We ran r2SCAN on tetragonal intermetallic MoPd9Cu2 (space group P4/mmm, tetragonal) and found that its unscreened Drude plasma frequency ħω_p is 3.61 eV, its smallest principal Drude plasma energy ħω_p is 3.26 eV, its lowest plasmon energy is 8.21 eV, its LSPR quality factor −ε′/ε″ (λ = 633 nm) is 0.46, its solar absorptance αs (opaque) is 30 % and its luminous transmittance of a 10 nm thick film is 17 %.
When orthorhombic intermetallic Ca2NiPt2 (space group Immm, orthorhombic) is calculated with r2SCAN, the unscreened Drude plasma frequency ħω_p is 3.54 eV, the smallest principal Drude plasma energy ħω_p is 2.67 eV, the lowest plasmon energy is 7.80 eV, the LSPR quality factor −ε′/ε″ (λ = 633 nm) is 0.11, the solar absorptance αs (opaque) is 46 % and the luminous transmittance of a 10 nm thick film is 34 %.
We ran r2SCAN on orthorhombic intermetallic VCrIrPt (space group Pmmm, orthorhombic) and found that its unscreened Drude plasma frequency ħω_p is 5.30 eV, its smallest principal Drude plasma energy ħω_p is 4.85 eV, its lowest plasmon energy is 12.02 eV, its solar absorptance αs (opaque) is 39 %, its luminous transmittance of a 10 nm thick film is 11 % and its hyperbolic window width is 0.00 eV.
We ran r2SCAN on monoclinic intermetallic Ag8In2Sn (space group C2/m, monoclinic) and found that its unscreened Drude plasma frequency ħω_p is 7.00 eV, its smallest principal Drude plasma energy ħω_p is 6.71 eV, its lowest plasmon energy is 8.84 eV, its LSPR quality factor −ε′/ε″ (λ = 633 nm) is 1.1, its solar absorptance αs (opaque) is 21 % and its luminous transmittance of a 10 nm thick film is 26 %.
We ran r2SCAN on tetragonal intermetallic Hf4Pd15Al (space group P4/mmm, tetragonal) and found that its unscreened Drude plasma frequency ħω_p is 2.58 eV, its smallest principal Drude plasma energy ħω_p is 2.13 eV, its lowest plasmon energy is 9.64 eV, its solar absorptance αs (opaque) is 45 %, its luminous transmittance of a 10 nm thick film is 10 % and its hyperbolic window width is 0.00 eV.
We ran r2SCAN on hexagonal SrZnGe (strontium zinc germanide) (space group P63/mmc, hexagonal) and found that its unscreened Drude plasma frequency ħω_p is 2.21 eV, its smallest principal Drude plasma energy ħω_p is 1.47 eV, its lowest plasmon energy is 11.97 eV, its solar absorptance αs (opaque) is 57 %, its luminous transmittance of a 10 nm thick film is 24 % and its hyperbolic window width is 0.00 eV.
When tetragonal intermetallic MoNi2Pd (space group P4/mmm, tetragonal) is calculated with r2SCAN, the unscreened Drude plasma frequency ħω_p is 5.95 eV, the smallest principal Drude plasma energy ħω_p is 4.93 eV, the lowest plasmon energy is 9.31 eV, the LSPR quality factor −ε′/ε″ (λ = 633 nm) is 0.16, the solar absorptance αs (opaque) is 30 % and the luminous transmittance of a 10 nm thick film is 14 %.
When monoclinic intermetallic TaMo10 (space group C2/m, monoclinic) is calculated with r2SCAN, the unscreened Drude plasma frequency ħω_p is 6.99 eV, the smallest principal Drude plasma energy ħω_p is 6.75 eV, the lowest plasmon energy is 11.12 eV, the LSPR quality factor −ε′/ε″ (λ = 633 nm) is 0.03, the solar absorptance αs (opaque) is 34 % and the luminous transmittance of a 10 nm thick film is 14 %.